Li2Cu [I4/mmm, #139], using the Ag2Cu cell parameters
functional: r2SCAN
softest optical mode frequency at q = 0 (negative if unstable): 246.8 1/cm

w-AlN
functional: r2SCAN
maximum longitudinal piezoelectric stress coefficient: 1.51 C/m2
maximum longitudinal piezoelectric strain constant: 5.0 pC/N
maximum shear piezoelectric coefficient d: 6.0 pC/N
unsigned hydrostatic piezo coefficient dh: 0.9 pC/N
largest longitudinal open-circuit electric field per unit uniaxial stress: 55.6 mV m/N
square of the maximum thickness-mode electromechanical coupling factor: 6.8 %

half-Heusler MgPtSn
functional: HSE06
remark: without LO-TO splitting
top zone-centre optical mode: 242 1/cm

LiYSe2 [R-3m, #166]
functional: r2SCAN
one-dimensional r.m.s. amplitude of vibration of lithium atoms at 298 K: 0.203 angstrom
one-dimensional r.m.s. amplitude of vibration of yttrium atoms at 298 K: 0.094 angstrom
one-dimensional r.m.s. amplitude of vibration of selenium atoms at 298 K: 0.095 angstrom

SrRuIrGe2 [I-4m2, #119]
functional: r2SCAN
remark: metallic, and in good metals electrons carry most of the heat
Pugh's ductility index (B/G): 1.49
longitudinal speed of sound: 4.51 km/s
speed of sound (transverse waves): 2.68 km/s
mean sound velocity vm: 2.97 km/s
TD: 331 K
minimum lattice contribution to the thermal conductivity: 0.77 W/(m·K)

Sr2Fe2OSe2F2 [I4/mmm, #139]
functional: HSE06
electronic dielectric constant: 4.67
real part of the refractive index: 2.16
double refraction: 0.252
sub-bandgap reflectance: 0.135
electronic dipole polarizability: 20.4 Å³ per formula unit

double perovskite Sr2YSbO6
functional: r2SCAN
vibrational contribution to the free energy at 50 K: 58 meV per atom
vibrational contribution to the free energy at 100 K: 56 meV per atom
vibrational contribution to the free energy at 200 K: 45 meV per atom
vibrational contribution to the free energy at 298 K: 25 meV per atom
vibrational contribution to the free energy at 600 K: -71 meV per atom
vibrational contribution to the free energy at 1000 K: -256 meV per atom

BaNd2FeS5 [I4/mcm, #140]
functional: r2SCAN
mean net atomic charge of Ba from Bader analysis: 1.53 e
mean net atomic charge of Nd from Bader analysis: 1.92 e
mean net atomic charge of Fe from Bader analysis: 1.04 e
mean net atomic charge of S from Bader analysis: -1.28 e

amorphous Ti0.7Ta0.3O2.15 on 4H-SiC
functional: r2SCAN
remark: a learned potential made the glass
density of the dielectric: 4.47 g/cm^3
electronic contribution to the insulator's dielectric constant: 4.28

Cs2Rb2P2O7 [C2/m, #12]
functional: r2SCAN
calculated bandgap energy: 5.32 eV

LiInTeS [Cc]
functional: r2SCAN+rVV10 shifted to the HSE06 gap
refractive index extrapolated to infinite wavelength: 2.42
electronic dielectric constant: 5.87
RI at 589 nm: 2.64
long-wavelength birefringence: 0.030
optical birefringence at 589 nm: 0.060
direct absorption edge (α = 1 μm⁻¹): 2.48 eV

CoNi7 [Fm-3m], on the lattice of CoIr7
functional: HSE06
mean density of states in a window of roughly ±0.2 eV centred on EF: 0.277 states/eV per atom
spin polarisation in the vicinity of the Fermi level: -4.26 %
largest local spin magnetic moment μ_spin: 2.543 μB

La3PS2 [P-3m1, #164]
functional: r2SCAN+rVV10
CIE 1976 lightness: 45
redness (a*): -10
yellowness (b*): -16
C*: 19

Ag2CdSiTe4 [I-42m], electrons
functional: HSE06 + spin-orbit coupling
highest power factor normalised by the relaxation time at room temperature: 4.1 ×10¹⁰ W/(m K² s)
highest power factor normalised by the relaxation time at 600 K: 14 ×10¹⁰ W/(m K² s)
highest power factor normalised by the relaxation time at 900 K: 26 ×10¹⁰ W/(m K² s)

PtZn2Ga [P6_3/mmc, #194]
functional: PBEsol
remark: doubtful: the k-mesh, or the interpolation on it, may be too coarse
mean density of states in a window of roughly ±0.2 eV centred on EF: 0.222 states/eV per atom

Ag4Au2Sn [C2/m, #12]
functional: r2SCAN
bare Drude plasma energy: 6.06 eV
minimum Drude plasma frequency over polarization directions: 5.08 eV
plasmonic FOM (−Re ε/Im ε) at 633 nm: 0.86
solar absorptance at zero transmittance: 28 %
daylight transmission at 10 nm thickness: 25 %
width of the energy range where the principal components of Re ε differ in sign: 0.00 eV

TaRhB3 [Cmcm, #63]
functional: r2SCAN
EFG tensor eigenvalue Vzz for Ta: 9.63 ×10²¹ V/m²
asymmetry parameter η of the Ta EFG tensor: 0.22
size of the Ta NMR quadrupolar coupling CQ: 738 MHz
highest Ta NQR frequency: 157 MHz
EFG tensor eigenvalue Vzz for Rh: 4.59 ×10²¹ V/m²
asymmetry parameter η of the Rh EFG tensor: 0.20

Ba8Rh3Ag [R-3m, #166]
functional: r2SCAN+rVV10
bulk modulus K: 12 GPa

MnNiRhZn [F-43m, #216]
functional: r2SCAN
optical reflectivity R at 450 nm: 46 %
optical reflectivity R at 550 nm: 52 %
optical reflectivity R at 633 nm: 58 %
optical reflectivity R at 650 nm: 59 %

TaSi5CGe5 [P3m1, #156]
functional: PBEsol
mean atomic volume: 19.8 Å³/atom

Cs6H5I [C2/m, #12]
functional: r2SCAN + spin-orbit coupling
spin splitting ΔEVB: 0.00 meV
linear-in-k valence-band spin-splitting parameter: 0.00 eV Å
SOC-induced conduction-band spin splitting: 0.00 meV
SOC-induced spin-splitting parameter α (conduction band): 0.00 eV Å

Ca3Y3Pt4 [Amm2, #38]
functional: r2SCAN
Ca 3d partial density of states at the Fermi level per eV per Ca atom: 0.42
Y 4d partial density of states at the Fermi level per eV per Y atom: 0.84
Pt 5d partial density of states at the Fermi level per eV per Pt atom: 0.12

LaInTe2 [Amm2, #38]
functional: HSE06 + spin-orbit coupling
Seebeck coefficient along c at zero doping and T = 300 K: 36 μV/K
Seebeck coefficient along c at zero doping and T = 600 K: 34 μV/K
Seebeck coefficient along c at zero doping and T = 900 K: 30 μV/K

ZnInGaSe4 [I-4, #82], absolute temperature 300 K
functional: r2SCAN+rVV10
κph ∥ a: 6.3 W/(m·K)
κL along b: 6.3 W/(m·K)
lattice thermal conductivity along the c axis: 6.2 W/(m·K)

Ca2SeF2 [I4/mmm]
functional: PBEsol
softest optical mode frequency at q = 0 (negative if unstable): 95.54 1/cm
one-third of the trace of the high-frequency dielectric tensor: 4.418
long-wavelength index of refraction (isotropic average): 2.102
birefringence n∥ − n⊥ relative to the optic axis: -0.283

ZrPd14Au [P4/mmm, #123]
functional: r2SCAN
ε2 at 3 eV excluding the intraband (Drude) term: 12
ε2 at 5 eV excluding the intraband (Drude) term: 6.0

FeRh4CuGa2 [P4/mmm, #123]
functional: r2SCAN
formation energy from the elements: -0.51 eV atom⁻¹

Ge4Se9 [Pca21], Sb on Se's site, site 4a at 0.15 0.34 0.48
functional: r2SCAN+rVV10 with HSE06 band edges
ZPL energy for hole capture by the -1 charge state: 1.61 eV
Franck–Condon relaxation energy on hole trapping by the -1 charge state: 0.27 eV
mean phonon energy of the q → q + 1 hole-capture transition with q = -1: 20 meV
classical energy barrier for hole capture by multiphonon emission at charge -1: 1.64 eV
emission peak energy for radiative hole capture in charge state -1: 1.34 eV
emission linewidth at room temperature for hole capture by the -1 charge state: 0.29 eV

β-Mn-type Mo3Al2C, (110) in-plane biaxial strain of +3%, no out-of-plane cell relaxation
functional: PBEsol
mean density of states in a window of roughly ±0.4 eV centred on EF: 0.678 states/eV per atom
E_strain: 34.69 meV per atom
mean in-plane stress (negative in compression): 13.18 GPa

amorphous Al2O3, point defect Cd_{Al}, mean value for the sites sampled
functional: r2SCAN
remark: the same calculation in HSE06 failed its lab check; a learned potential made the glass
acceptor ionization energy (0/-): 0.49 eV

Sc2RuAg [P4/mmm]
functional: r2SCAN
size of the Ru NMR quadrupolar coupling CQ: 78.1 MHz
highest Ru NQR frequency: 23.4 MHz
EFG tensor eigenvalue Vzz for Ag: -3.70 ×10²¹ V/m²
asymmetry parameter η of the Ag EFG tensor: 0.00

Ag2PAsO6 [P-1]
functional: PBEsol
modulus of rigidity (Hill average): 31.66 GPa
E_Hill: 84.55 GPa
Poisson's ratio (Voigt–Reuss–Hill average): 0.335
vL (polycrystal): 4.704 km/s
transverse elastic wave velocity in the polycrystal: 2.342 km/s